crystal & space group & theory & vibrational contribution to the free energy at 50 K [meV atom⁻¹] & vibrational contribution to the free energy at 100 K [meV atom⁻¹] & vibrational contribution to the free energy at 200 K [meV atom⁻¹] & vibrational contribution to the free energy at 298 K [meV atom⁻¹] & vibrational contribution to the free energy at 600 K [meV atom⁻¹] & vibrational contribution to the free energy at 1000 K [meV atom⁻¹] \\
\hline
Zn3In2Te6 & R3 & r²SCAN+rVV10 & 20 & 13 & -15 & -55 & -221 & -501 \\